Computed values

Task: estimate the r²SCAN result for a HfLu gate electrode on a-ZrO2 (remark: a learned potential made the glass; this method failed a lab check: effective work function on HfO₂).
Answer: eWF 3.61 eV

Q: What does r²SCAN give for a CoTa gate electrode on a-Al2O3 (remark: a learned potential made the glass; this method failed a lab check: effective work function on HfO₂)?
A: The eWF is 3.85 eV.